Simulation summary

tetragonal Li2HfTiPd2In2 in P-4m2 | r2SCAN | electrons per atom (filled shells, In 5s) 1.1 | band centre from the valence band top (filled shells, In 5s) -6.06 eV | electrons per atom (filled shells, In 5p) 2.8 | band centre from the valence band top (filled shells, In 5p) -2.24 eV